DFT results

| Compound | Symmetry | Theory | Average distance from the In site to its 12 nearest neighbors [angstrom] |
|---|---|---|---|
| Ag1 Au3 In1 | C2/c | DFT-PBEsol | 2.925 |